{"compound": "tetragonal V4GaSn", "space_group": "P4/mmm, #123", "method": "DFT-PBEsol", "conventional cell volume [Å³]": 86.58, "number of atoms in the cell": 6}
{"compound": "rhombohedral SnSi3CGe3", "space_group": "R3m, #160", "method": "DFT-r2SCAN", "unit cell volume (hexagonal axes, Z = 3) [Å³]": 469.8, "volume per atom [Å³]": 19.58}
{"compound": "In3Se4", "space_group": "Fd-3m", "method": "DFT-r2SCAN", "cell volume (56 atoms) [Å³]": 1551, "volume per atom [Å³]": 27.70}
{"compound": "Cd5Se2Te3", "space_group": "I-4m2", "method": "DFT-PBE", "unit cell volume (20 atoms) [Å³]": 674.3}
{"compound": "cubic BaTiO3", "space_group": "Pm-3m, #221", "method": "DFT-HSE06", "volume of the unit cell (5 atoms) [Å³]": 62.90}
{"compound": "triclinic Zn2SnSiAs4", "space_group": "P1, #1", "method": "DFT-PBEsol", "unit cell volume [Å³]": 372.6, "number of formula units Z": 2}
{"compound": "hexagonal TaAl5", "space_group": "P6_322, #182", "method": "DFT-r2SCAN", "volume of the conventional unit cell (Z = 2) [Å³]": 191.3}
{"compound": "monoclinic Al2Ga2SnSb2Te", "space_group": "C2, #5", "method": "PET-OMAD-S (machine-learned potential)", "conventional cell volume (16 atoms) [Å³]": 467.7}
{"compound": "tetragonal LaNi2Sb2", "space_group": "I4/mmm, #139", "method": "DFT (LDA)", "conventional cell volume [Å³]": 194.0, "number of atoms in the cell": 10}
{"compound": "tetragonal ThFe2C2", "space_group": "I4/mmm, #139", "method": "DFT-r2SCAN", "cell volume [Å³]": 119.7, "number of atoms in the cell": 10}
{"compound": "ε-Ag3Sn", "method": "DFT-r2SCAN", "conventional cell volume [Å³]": 150.6, "number of atoms in the cell": 8, "volume per atom [Å³]": 18.83}
{"compound": "tetragonal BaTiSi2O7", "space_group": "P4bm, #100", "method": "DFT-r2SCAN", "volume of the conventional unit cell [Å³]": 615.6, "number of formula units Z": 4}
{"compound": "trigonal Sr3MgNb2O9", "space_group": "P-3m1, #164", "method": "revPBE", "unit cell volume (Z = 1) [Å³]": 201.4}
{"compound": "cubic Ni6GaO8", "space_group": "Fm-3m, #225", "method": "DFT-r2SCAN", "unit-cell volume [Å³]": 674.4, "number of atoms in the cell": 60}
{"compound": "trigonal Cd2Sn4Se5Te", "space_group": "P3m1, #156", "method": "DFT-PBEsol", "cell volume (12 atoms) [Å³]": 310.0}
{"compound": "orthorhombic HfNb2O7", "space_group": "Pnna, #52", "method": "r2SCAN+rVV10", "volume of the conventional unit cell [Å³]": 486.0, "number of formula units Z": 4, "volume per atom [Å³]": 12.15}